compound; theory; shear modulus [GPa]; Young's modulus [GPa]; lab value
high-temperature GeSe2; r2SCAN+rVV10; 10; 24; GeSe2 (amorphous): shear modulus 10 GPa, Young's modulus 27.5 GPa